DFT results

Within r2SCAN+rVV10, the 189Os Mössbauer spectrum of monoclinic OsF5 (P21/c, no. 14) is found to have an average Mössbauer isomer shift with respect to the iridium-189 source of 0.34 mm/s.